Computed values

CuN4O10 (#11) by r2SCAN+rVV10 => elastic constant C46 -5.5 GPa
YbRh6As4 (P-6m2) by r2SCAN => elastic constant C11 291 GPa, elastic constant C12 138 GPa, elastic constant C13 150 GPa, elastic constant C33 256 GPa, elastic constant C44 53.0 GPa
Bi3W2SbO12 (P1) by r2SCAN => elastic constant C11 144 GPa, elastic constant C12 0.8 GPa, elastic constant C13 53.2 GPa, elastic constant C22 109 GPa, elastic constant C23 26.5 GPa, elastic constant C33 90.4 GPa
C18H26CuN4O4 (#2) by r2SCAN+rVV10 => elastic constant C11 28.1 GPa, elastic constant C12 15.7 GPa, elastic constant C13 8.2 GPa, elastic constant C22 24.8 GPa, elastic constant C23 6.3 GPa, elastic constant C33 19.3 GPa